Simulation summary

[r2SCAN+rVV10] BaB2Te2S6 [P-1]: C11 = 20.6 GPa, C12 = 14.3 GPa, C13 = 15.5 GPa, C22 = 35.5 GPa, C23 = 16.6 GPa, C33 = 50.6 GPa